{"formula": "La4GeSbS2", "sg": "P2/m", "xc": "r²SCAN+rVV10", "real permittivity ε′ at 633 nm": 5.6, "dielectric loss factor ε″ at 633 nm wavelength": 6.5}
{"formula": "rhombohedral CeRu₃Sc₃", "sg": "No. 160", "xc": "r²SCAN", "real permittivity ε′ at 633 nm": 9.4, "dielectric loss factor ε″ at 633 nm wavelength": 28}
{"formula": "hexagonal RuTi₂V₃", "sg": "No. 194", "xc": "r²SCAN", "real permittivity ε′ at 633 nm": -4.7, "dielectric loss factor ε″ at 633 nm wavelength": 26}
{"formula": "cubic Mg₅Pt₁₀Si₁₆", "sg": "No. 216", "xc": "r²SCAN", "real permittivity ε′ at 633 nm": 12, "dielectric loss factor ε″ at 633 nm wavelength": 18}
{"formula": "tetragonal B₄MgRh₄", "sg": "No. 137", "xc": "r²SCAN", "real permittivity ε′ at 633 nm": 6.8, "dielectric loss factor ε″ at 633 nm wavelength": 22}
{"formula": "HfRhSi2", "sg": "Cmcm", "xc": "r²SCAN", "real permittivity ε′ at 633 nm": 0.99, "dielectric loss factor ε″ at 633 nm wavelength": 17}
{"formula": "monoclinic InOsPbTh₂", "sg": "No. 11", "xc": "r²SCAN", "real permittivity ε′ at 633 nm": -4.0, "dielectric loss factor ε″ at 633 nm wavelength": 21}
{"formula": "tetragonal Fe₆IrNi", "sg": "No. 123", "xc": "r²SCAN", "real permittivity ε′ at 633 nm": -5.9, "dielectric loss factor ε″ at 633 nm wavelength": 23}